Computed values

crystal	symmetry	system	functional	result
Ga3Fe7	C2/m, #12	-	r2SCAN+DMFT at 600 K with a fixed double counting, paramagnetic, with an assumed rate for phonons	resistivity at 600 K by DMFT 125 μΩ cm; Seebeck coefficient at 600 K by DMFT -2.7 μV/K
CoFe5Ge6	P2/m, #10	-	r2SCAN+DMFT at 600 K with a fixed double counting, paramagnetic, with an assumed rate for phonons	resistivity at 600 K by DMFT 97 μΩ cm
MnPtZn2	Fm-3m	double counting: fixed, bands: r2scan, kelvin: 600	r2SCAN+DMFT at 600 K with a fixed double counting, paramagnetic, with an assumed rate for phonons	resistivity at 600 K by DMFT 180 μΩ cm; paramagnet's Seebeck coefficient at 600 K by DMFT 4 μV/K